Q: What does r2SCAN+rVV10 give for Ca2Cu3 [P-3m1]?
A: The energy above hull is 41 meV/atom, the cohesive energy is 3.41 eV/atom, the states at Fermi level is 0.50 per eV per atom, the unenhanced Sommerfeld coefficient is 5.85 mJ/(mol K²) and the density is 3.86 g/cm³.

Q: What does r2SCAN give for LaCo2B2 [I4/mmm]?
A: The vibrational entropy (50 K) is 8.0 J/(mol K), the vibrational entropy (100 K) is 29.0 J/(mol K), the vibrational entropy (200 K) is 71.5 J/(mol K), the vibrational entropy (298 K) is 106.5 J/(mol K), the vibrational entropy (600 K) is 182.5 J/(mol K) and the vibrational entropy (1000 K) is 243.5 J/(mol K).

Q: What does r2SCAN give for HfRhGa₂ intermetallic [#63]?
A: The energy above hull is 34 meV/atom, the cohesive energy is 5.09 eV/atom, the states at Fermi level is 0.39 per eV per atom, the unenhanced Sommerfeld coefficient is 3.68 mJ/(mol K²), the density is 10.81 g/cm³ and the formation energy with spin-orbit coupling is -0.721 eV/atom.

Q: What does r2SCAN+rVV10 give for Cu(IO3)2·2H2O [P21/c]?
A: The vibrational entropy (50 K) is 26 J/(mol K), the vibrational entropy (100 K) is 78 J/(mol K), the vibrational entropy (200 K) is 180 J/(mol K), the vibrational entropy (298 K) is 262 J/(mol K), the vibrational entropy (600 K) is 450 J/(mol K) and the vibrational entropy (1000 K) is 610 J/(mol K).

Q: What does r2SCAN give for Y3Pd2AgIn3 [P-62m]?
A: The energy above hull is 0.0 meV/atom, the cohesive energy is 4.18 eV/atom, the states at Fermi level is 0.51 per eV per atom, the unenhanced Sommerfeld coefficient is 10.89 mJ/(mol K²) and the density is 7.76 g/cm³.

Q: What does a learned potential, harmonic, on a structure that the potential relaxed and DFT didn't give for BePb₂Si₂O₇ [#113]?
A: The ratio of the lowest phonon gap's upper edge to its lower (1 if there is no gap) by a learned potential is 1.14, the zero-point energy by a learned potential is 81.9 meV per atom and the vibrational entropy at 298 K by a learned potential is 234 J/(mol K).

Q: What does r2SCAN give for Mn₂CrVSe₆ (manganese chromium vanadium selenide) [#146]?
A: The isochoric heat capacity (50 K) is 75 J/(mol K), the isochoric heat capacity (100 K) is 165 J/(mol K), the isochoric heat capacity (200 K) is 222 J/(mol K), the isochoric heat capacity (298 K) is 237 J/(mol K), the isochoric heat capacity (600 K) is 246 J/(mol K) and the isochoric heat capacity (1000 K) is 248 J/(mol K).

Task: estimate the PBEsol+DMFT result for Zr₂PtNi₂ intermetallic [#127].
Answer: electronic heat capacity coefficient γ 9.445 mJ/(mol K²)

Task: estimate the r2SCAN+rVV10 result for non-crystalline SiON (37.7 at.% Si, 36.1 at.% O and 26.2 at.% N) (remark: a learned potential made the glass; the cells have voids).
Answer: vibrational entropy at 300 K 1.43 k_B per atom and zero-point energy 108 meV/atom

Task: estimate the PET-OMAD-S (machine-learned potential) result for Ba₂CaWO₆ (barium calcium tungstate) [#87].
Answer: lowest optical phonon at the zone centre (negative if imaginary) 38.78 cm⁻¹, mean linear thermal expansion coefficient at 300 K 11.18 10⁻⁶/K, thermal expansion coefficient across the c axis at 300 K 18.35 10⁻⁶/K, thermal expansion coefficient along the c axis at 300 K -3.173 10⁻⁶/K, mean Grüneisen parameter at 300 K 1.682 and heat capacity at constant pressure at 300 K 209.5 J/(mol K)

Q: What does PBEsol+DMFT give for LaNi3PtAl6 [Amm2]?
A: The electronic heat capacity coefficient γ is 13.06 mJ/(mol K²).

Task: estimate the r2SCAN result for BaCu(PO4)F [P212121].
Answer: isochoric heat capacity (50 K) 32.0 J/(mol K), isochoric heat capacity (100 K) 72.8 J/(mol K), isochoric heat capacity (200 K) 120.8 J/(mol K), isochoric heat capacity (298 K) 146.4 J/(mol K), isochoric heat capacity (600 K) 179.2 J/(mol K) and isochoric heat capacity (1000 K) 191.2 J/(mol K)

Task: estimate the r2SCAN result for Li₂HgPb intermetallic [#123].
Answer: energy above hull 5 meV/atom, cohesive energy 1.95 eV/atom, states at Fermi level 0.30 per eV per atom, unenhanced Sommerfeld coefficient 2.80 mJ/(mol K²), density 8.73 g/cm³ and formation energy with spin-orbit coupling -0.374 eV/atom

Q: What does r2SCAN give for Ca₂HfZrO₆ (calcium hafnium zirconium oxide) [#14]?
A: The vibrational entropy (50 K) is 11 J/(mol K), the vibrational entropy (100 K) is 48 J/(mol K), the vibrational entropy (200 K) is 134 J/(mol K), the vibrational entropy (298 K) is 207 J/(mol K), the vibrational entropy (600 K) is 361 J/(mol K) and the vibrational entropy (1000 K) is 483 J/(mol K).

Task: estimate the r2SCAN+rVV10 result for RbCeCuCl₆ (rubidium cerium copper chloride) [#2].
Answer: energy above hull 83 meV/atom, cohesive energy 3.86 eV/atom, states at Fermi level 1.11 per eV per atom, unenhanced Sommerfeld coefficient 23.67 mJ/(mol K²) and density 2.99 g/cm³

Task: estimate the r2SCAN+rVV10 result for Sc₂CF₂ [#166].
Answer: vibrational entropy (50 K) 2.5 J/(mol K), vibrational entropy (100 K) 16.0 J/(mol K), vibrational entropy (200 K) 56.5 J/(mol K), vibrational entropy (298 K) 92.5 J/(mol K), vibrational entropy (600 K) 169.5 J/(mol K) and vibrational entropy (1000 K) 231.0 J/(mol K)

Q: What does r2SCAN give for ScNi₅In₇ intermetallic [#44]?
A: The energy above hull is 113 meV/atom, the cohesive energy is 3.58 eV/atom, the states at Fermi level is 0.58 per eV per atom, the unenhanced Sommerfeld coefficient is 17.8 mJ/(mol K²) and the density is 8.52 g/cm³.

Q: What does PBEsol+DMFT give for the (100) surface plane of SrRhCoAs₂ (strontium rhodium cobalt arsenide) [#119] (3.9 Å slab)?
A: The electronic heat capacity coefficient γ is 33.055 mJ/(mol K²).

Q: What does r2SCAN give for SrAgAs (strontium silver arsenide) [#194]?
A: The entropy at 298.15 K is 127.92 J/(mol K).

Task: estimate the r2SCAN result for Zr4Co2Al5 [P2/m].
Answer: energy above hull 126 meV/atom, cohesive energy 4.98 eV/atom, states at Fermi level 0.44 per eV per atom, unenhanced Sommerfeld coefficient 11.4 mJ/(mol K²) and density 5.25 g/cm³

Task: estimate the PBEsol+DMFT result for Ca2IrRhAg [Cm].
Answer: electronic heat capacity coefficient γ 10.535 mJ/(mol K²)

Q: What does r2SCAN give for Tl3VO4 [Imm2]?
A: The isochoric heat capacity (50 K) is 83.2 J/(mol K), the isochoric heat capacity (100 K) is 118.4 J/(mol K), the isochoric heat capacity (200 K) is 151.2 J/(mol K), the isochoric heat capacity (298 K) is 168.0 J/(mol K), the isochoric heat capacity (600 K) is 188.8 J/(mol K) and the isochoric heat capacity (1000 K) is 195.2 J/(mol K).

Task: estimate the PET-OMAD-S (machine-learned potential) result for BaTiN2 [P4/nmm].
Answer: lowest optical phonon at the zone centre (negative if imaginary) 107.9 cm⁻¹, mean linear thermal expansion coefficient at 300 K 8.353 10⁻⁶/K, mean Grüneisen parameter at 300 K 1.221, heat capacity at constant pressure at 300 K 80.20 J/(mol K) and entropy at 298.15 K 89.68 J/(mol K)

Task: estimate the r2SCAN result for Cr₃Fe₄ intermetallic [#139].
Answer: energy above hull 164 meV/atom, cohesive energy 4.00 eV/atom, states at Fermi level 1.00 per eV per atom, unenhanced Sommerfeld coefficient 16.59 mJ/(mol K²) and density 7.37 g/cm³